First-principles data

r2SCAN predicts that Ag2HgSiSe3S [Cm] (remark: signs depend on the cell's orientation) has a second-order non-linear optical coefficient d13 of -62.6 pm/V, a second-order non-linear optical coefficient d11 of -60.4 pm/V, a second-order non-linear optical coefficient d32 of 31.3 pm/V, a second-order non-linear optical coefficient d31 of -31.3 pm/V, a second-order non-linear optical coefficient d12 of -10.1 pm/V and a second-order non-linear optical coefficient d33 of -4.92 pm/V.